At the r2SCAN+rVV10 with HSE06 band edges level, Sn(Bi) in bismuth oxyselenide (Bi2O2Se) [C2/c] (at the defect's most favorable μ limit) shows a defect formation energy E^f for a mid-gap Fermi level of 1.45 eV.
At the DFT (LDA) level, MnP-type NiSi [Pnma] (+2% biaxial strain in the (100) plane, other dimensions held) (remark: doubtful) shows a DOS within ~0.2 eV of EF of 0.251 states/eV per atom.
According to DFT-r2SCAN, FeNi5 [Amm2] (remark: metallic, and in good metals electrons carry most of the heat) has a bulk/shear modulus ratio of 2.51, a longitudinal speed of sound of 6.01 km/s, a shear wave velocity of 3.06 km/s, a mean acoustic wave velocity of 3.43 km/s, a θD of 463 K and an amorphous limit of the lattice thermal conductivity of 1.4 W/(m K).
At the r2SCAN+rVV10 level, C12H16N2 [P21/c] shows a ΔE_hull of 220 meV per atom, a cohesive energy of the solid of 4.63 eV/atom and a ρ_calc of 1.20 g/cm3.
According to r2SCAN+rVV10, CaCu2S2 [P-3m1] has an average volume per atom of 16.9 Å³/atom.
At the WC level, Ba3ZnN2O [P4/mmm] shows a calculated energy gap of 0.36 eV.
At the DFT-PBEsol level, RbSbTe2 [R-3m] (remark: doubtful) shows a static relative permittivity of 34.4.
At the r2SCAN+rVV10 level, B0.5Si0.5O1.75 glass (remark: a learned potential made the glass; the cells have voids) shows an isochoric specific heat capacity from harmonic phonons at 100 K of 0.301 J g⁻¹ K⁻¹, an isochoric specific heat capacity from harmonic phonons at 150 K of 0.450 J g⁻¹ K⁻¹, an isochoric specific heat capacity from harmonic phonons at 200 K of 0.582 J g⁻¹ K⁻¹, an isochoric specific heat capacity from harmonic phonons at 250 K of 0.696 J g⁻¹ K⁻¹, an isochoric specific heat capacity from harmonic phonons at room temperature of 0.796 J g⁻¹ K⁻¹ and an isochoric specific heat capacity from harmonic phonons at 400 K of 0.956 J g⁻¹ K⁻¹.
At the DFT-r2SCAN level, Ni2AuAl [P4/mmm] (remark: metallic, and in good metals electrons carry most of the heat) shows an electronic thermal conductivity from the Wiedemann–Franz law at room temperature of 33 W/(m K), a bulk/shear modulus ratio of 2.17, a longitudinal speed of sound of 5.25 km/s, a shear wave velocity of 2.80 km/s, a mean acoustic wave velocity of 3.13 km/s, a θD of 399 K and an amorphous limit of the lattice thermal conductivity of 1.1 W/(m K).
According to DFT-r2SCAN, YMgPtZn [F-43m] has an average Bader volume of Y of 14.7 Å3, an average Bader volume of Mg of 6.3 Å3, an average Bader volume of Pt of 33.0 Å3 and an average Bader volume of Zn of 22.3 Å3.
At the r2SCAN+rVV10 level, N(S) (site 2 of 6) in Mo3SnS6Se2 [P3m1] (1-in-18 replacement) shows a DOS within ~0.4 eV of EF of 0.094 states/eV per atom.
At the DFT-r2SCAN level, LiLa2ReO6 [P21/c] shows a maximum spin moment within an atomic sphere of 0.85 Bohr magnetons and an energy difference E_non-AM − EAM between the most stable non-altermagnetic and altermagnetic orders of -10 meV per magnetic atom.